Computed values

- BaSr3CaZn (space group I4/mmm): LDA unit cell volume 923.4 Å³, number of formula units Z 4